Simulation summary

SCAN+rVV10 predicts that TlYbS2 [P63/mmc] has a volume of 24.6 Å3/atom.

r²SCAN predicts that Pd7RhSe4S4 [P-4, #81] has a formation energy per atom of -0.39 eV per atom.

r²SCAN predicts that MgZrO3 (magnesium zirconium trioxide) [R-3, #148] (partner: Ru(0001), face: (0 1 5)) has a work of adhesion W_ad on Ru(0001) (r2SCAN) of 0.84 J m-2.

r²SCAN with HSE06 band edges predicts that an interstitial Cu atom in antifluorite disodium sulfide [Fm-3m, #225] has a zero-phonon line energy E_ZPL for capture of an electron by the defect with charge +2 of 2.99 eV, a Franck-Condon shift d_FC for capture of an electron by a center of charge +2 of 0.47 eV, a photoluminescence peak energy for radiative recombination of a conduction-band electron with the defect in charge state +2 of 2.51 eV and a FWHM at room temperature of the luminescence from electron capture by a centre of charge +2 of 0.39 eV.

r²SCAN+DMFT at 600 K with a fixed double counting gives Co2PdPtGe2 [P4mm, #99] a proportion of states on the magnetic ions at the poorer edge of the DMFT band gap, defined as 0 if the gap is absent or set by a broad band of 0.00 %.

r²SCAN predicts that Rb2AuH5 [I4mm, #107] (under biaxial strain of +3.6% in the (001) plane, other dimensions fixed) has a minimum optical phonon frequency ω_min at the Γ point (imaginary modes negative) of 57.34 cm-1.

r²SCAN predicts that FeCo7Ni2 [P-1, #2] has an average volume of iron atoms by Bader partitioning of 10.4 Å3, an average volume of cobalt atoms by Bader partitioning of 10.8 Å3 and an average volume of nickel atoms by Bader partitioning of 11.0 Å3.

Measurements on Tl6SeI4 (P4/mnc) find a formation enthalpy of -609.7 kJ/mol (298 K, EMF). RPBE gives Tl6SeI4 [P4/mnc] (remark: it relaxed far from the starting structure) a formation energy per atom of -0.66 eV per atom.

r²SCAN+rVV10 predicts that K3Y3ZrS8 [R-3m, #166] has an energy above the convex hull of 0.0 meV/atom, a cohesive energy of 5.22 eV per atom and a volumetric mass density of 3.06 g/cc.

r²SCAN+rVV10 gives a small electron polaron in MgIn2SnAs4 [I-42m, #121] (remark: no self-trapped carrier was found) a polaron stabilization energy of 0.00 eV.

Experimentally, Ga2O3 (R-3c) has an electronic permittivity of 3.69 (α, corundum). r²SCAN gives α-gallia [R-3c, #167] a temperature derivative of the energy gap at room temperature of -0.81 meV/K, a zero-point renormalization of the band gap of -526 meV, a ΔE_g at room temperature relative to the static-lattice gap of -645 meV, an E_g(300 K) − E_g(0 K) of -119 meV and an average electronic contribution to the dielectric constant of 4.00.

r²SCAN predicts that Co2Ni3As2 [Ibam, #72] has a DOS at the Fermi level of 0.54 per eV per atom.

r²SCAN+rVV10 predicts that C4H4BrN2O3Rb [P21/c, #14] has a V_zz(Rb) of -2.52 ×10²¹ V/m², a Rb quadrupolar asymmetry parameter η_Q of 0.86, a size of the Rb NMR quadrupolar coupling C_Q of 8.12 MHz, a highest-frequency Rb NQR line of 4.53 MHz, a V_zz(Br) of 4.89 ×10²¹ V/m² and a Br quadrupolar asymmetry parameter η_Q of 0.66.

r²SCAN+U gives CrSbO4 (chromium antimonate) [P21/c, #14] a Sb–O nearest-neighbor distance of 1.96 angstrom and a Cr–O nearest-neighbor distance of 1.99 angstrom.

r²SCAN+SOC predicts that Bi3O3S [R-3] (remark: The undoped crystal's own electrons and holes change the coefficient by 10 μV/K or more up to 10²¹ per cm³ at 300 K, up to 10²¹ at 600 K and up to 10²¹ at 900 K, and the second set's often at heavier doping and lower temperature too. Those values hang on the overlap, and on giving electrons and holes the same relaxation time. r2SCAN can close a real gap. HSE06 gives these bands no gap) has a carrier concentration n = p in the undoped material at room temperature of 5.3e+20 cm⁻³, a carrier concentration n = p in the undoped material at 600 K of 7.1e+20 cm⁻³ and a carrier concentration n = p in the undoped material at 900 K of 9.2e+20 cm⁻³.

r²SCAN+rVV10 with HSE06 band edges predicts that the Bi (0001)/1L MoTe2 contact (remark: this method failed a lab check: a barrier's change between two contacts, against spectra) has a Schottky barrier Φ_n of 0.321 eV and a Schottky barrier Φ_p of 1.055 eV.